Q: What does hybrid DFT (HSE06) give for Ni3Zr4S8 (P3m1)?
A: The calculated least direct gap is 1.08 eV.

Task: estimate the PET-OMAD-S (machine-learned potential) result for ZrOs2 (P63/mmc) (remark: without LO-TO splitting).
Answer: highest zone-center phonon frequency 241 cm-1

Task: estimate the DFT (r2SCAN) result for K$_2$SrO$_2$ (Ibam, no. 72).
Answer: mean electron effective mass 0.47 m_e

Task: estimate the r²SCAN, with a core hole result for K3CuMo2O8 (C2/c) (element: O).
Answer: mean O 1s binding energy with a core hole 530.19 eV and range of the O 1s binding energies over the sites 0.70 eV

Q: What does DFT (r2SCAN) give for BV$_2$ (P$\bar{3}$m1, no. 164)?
A: The bulk modulus is 194 GPa.

Task: estimate the r²SCAN+D3(BJ) result for cubic BaSnO$_3$ (Pm$\bar{3}$m, no. 221) (under an applied pressure of 10 GPa).
Answer: mean electron effective mass 0.23 m_e
In experiments on BaSnO3 (cubic perovskite, Pm-3m), the electron mass is 0.19 m_e (film, 1.6e+19 carriers per cm³, n-type doped).

Task: estimate the DFT (PBEsol) result for ordered Hf$_{0.5}$Zr$_{0.5}$C (P4/nmm, no. 129).
Answer: density of states within about 0.2 eV of the Fermi level 0.145 states/eV per atom

Task: estimate the DFT (r2SCAN) result for Ca$_4$YO(BO$_3$)$_3$ (Cm, no. 8).
Answer: density 3.29 g/cm³, energy above competing phases 2 meV/atom and cohesive energy 6.54 eV/atom
In the lab, it shows a density of 3.269 g/cm³.

Q: What does DFT (r2SCAN) give for NbCu (P6$_3$/mmc, no. 194) (remark: doubtful)?
A: The density of states within about 0.2 eV of the Fermi level is 0.513 states/eV per atom and the mean Fermi velocity is 2.824 10⁵ m/s.

Task: estimate the r²SCAN+rVV10 result for VOBr (Pmmn, no. 59).
Answer: density 4.54 g/cm³ and cohesive energy 5.09 eV/atom
As measured, it has a density of 4.53 g/cm³ (X-ray density).

Q: What does r²SCAN+rVV10 give for Rb$_2$HgO$_2$ (I4/mmm, no. 139)?
A: The density is 5.67 g/cm³, the energy above competing phases is -238 meV/atom and the cohesive energy is 2.81 eV/atom.

Task: estimate the r²SCAN+U result for TiVO4 (Pca21).
Answer: density 4.96 g/cm³ and energy above competing phases 111 meV/atom

Q: What does PET-MAD-S 1.6 (machine-learned potential) give for Mg2Si (Fm-3m) (+1.6% uniaxial strain along [111])?
A: The energy relative to the unstrained cell is 1.907 meV/atom and the uniaxial stress, positive in tension is 1.754 GPa.

Q: What does WC give for antifluorite Mg2Sn (Fm-3m)?
A: The density of states within about 0.2 eV of the Fermi level is 0.075 states/eV per atom.

Task: estimate the PBEsol+DMFT at 600 K with a fixed double counting, paramagnetic result for Co$_2$IrPd$_2$ (Immm, no. 71) (double counting: fixed, kelvin: 600).
Answer: paramagnet's gap by DMFT 0.0 eV, mass enhancement by DMFT 2.2, electronic heat capacity coefficient γ by DMFT, per formula unit 46.8 mJ/(mol K²), paramagnet's largest lasting local moment along one axis by DMFT 1.0 μB and largest instantaneous local moment along one axis by DMFT 1.74 μB

Q: What does DFT (r2SCAN) give for Ra$_2$ScNbO$_6$ (Cmm2, no. 35)?
A: The density is 7.77 g/cm³, the energy above competing phases is 24 meV/atom and the cohesive energy is 6.35 eV/atom.